{"compound": "rock-salt AlSb", "method": "WC", "volume of the conventional unit cell [Å³]": 184.8, "number of atoms in the cell": 8}